Calculated properties

Calculations on CuAlGeS4 (I-4) with r²SCAN (remark: signs depend on the cell's orientation) yield a nonlinear optical coefficient d31 of 12.0 pm/V and a nonlinear optical coefficient d14 of 11.4 pm/V.
Calculations on LiCrGe2O6 (C2/c) with r2SCAN with spin–orbit coupling yield an orbital magnetic moment of chromium with spins along the b axis of -0.028 μ_B.
Calculations on CeErSe3 (Cmcm) with r2SCAN+rVV10 yield a formation enthalpy of -2.21 eV per atom.
Calculations on AgCuPS4 (I-4) (-3% biaxial strain in the (001) plane) with PET-OMAD-S (machine-learned potential) yield a frequency of the lowest Γ-point optical mode (negative values denote imaginary frequencies) of 60.73 cm⁻¹.
With r2SCAN with spin–orbit coupling, we obtain for n-type conduction in alpha-dipotassium tetrabromozincate a 300 K Seebeck coefficient when doped to 1e+18 carriers per cubic centimeter of -376 μV K⁻¹, a 300 K Seebeck coefficient when doped to 1e+19 carriers per cubic centimeter of -188 μV K⁻¹ and a 300 K Seebeck coefficient when doped to 1e+20 carriers per cubic centimeter of -57 μV K⁻¹.
With r2SCAN+rVV10, we obtain for BaSrAsBr (R3m) a shortest Sr–As bond length of 3.09 Å, a shortest Ba–As bond length of 3.20 Å and a shortest Sr–Br bond length of 3.36 Å.
Calculations on MnSi4P4 (P1) with r²SCAN yield a net spin moment of 0.11 μB per atom.
With r²SCAN, we obtain for lead-tin yellow type I (Pb2SnO4) (P4_2/mbc) (at 600 K) a phonon thermal conductivity of 1.7 W/(m·K), a phonon thermal conductivity of the isotopically pure crystal of 1.7 W/(m·K), a lattice thermal conductivity κL for 100 nm grains of 1.4 W/(m·K), a lattice thermal diffusivity αL of 0.78 mm²/s, a CV/V of 2.23 MJ/(m³ K) and a heat-capacity-weighted anharmonic linewidth (% of frequency) of 5.6.
Calculations on TbMn6Ge6 (P6/mmm) with GGA-PBEsol yield an electron-phonon resistivity at 300 K of 72.0 μΩ-cm.
Calculations on holes in the valence band of C6H3KN2O4 (Cc) with r2SCAN with spin–orbit coupling (remark: The holes are so heavy that they may hop rather than move in bands, which the calculation assumes) yield a 300 K Seebeck coefficient when doped to 1e+18 carriers per cubic centimeter of 746 μV K⁻¹, a 300 K Seebeck coefficient when doped to 1e+19 carriers per cubic centimeter of 548 μV K⁻¹, a 300 K Seebeck coefficient when doped to 1e+20 carriers per cubic centimeter of 349 μV K⁻¹ and a 300 K Seebeck coefficient when doped to 1e+21 carriers per cubic centimeter of 151 μV K⁻¹.
Calculations on AgTiS2 (R-3m) with r2SCAN+rVV10 yield an average volume per atom of 18.9 Å³ per atom.
Calculations on Tl2(SH)Br (P21/m) with r2SCAN+rVV10 yield an electron band mass of 0.32 m₀.
With GGA-PBEsol, we obtain for SrPtZn2Si (I4mm) a compression modulus of 87 GPa.
Calculations on n-type conduction in Rb3OBr (Pm-3m) with r2SCAN with spin–orbit coupling (remark: The undoped crystal's own electrons and holes change the coefficient by 10 μV/K or more up to 10¹⁸ per cm³ at 900 K, and the second set's often at heavier doping and lower temperature too. Those values hang on the gap, and on giving electrons and holes the same relaxation time. r2SCAN usually makes a gap too narrow. HSE06 gives these bands a gap of 1.61 eV) yield a (S²σ/τ)_max at T = 300 K of 2.5 ×10¹⁰ W/(m K² s), a (S²σ/τ)_max at T = 600 K of 6.9 ×10¹⁰ W/(m K² s) and a (S²σ/τ)_max at T = 900 K of 13 ×10¹⁰ W/(m K² s).
With r2SCAN+rVV10 with HSE06 band edges, we obtain for the Ba2NF(0001)/CaMg2Sb2(0001) heterointerface a valence band lineup (film measured from the substrate) of -0.30 eV and a conduction band lineup (film measured from the substrate) of 0.36 eV.
With r2SCAN+U, we obtain for Sr2Co(SeO3)2Cl2 (P2_1/c) a compression modulus of 59 GPa.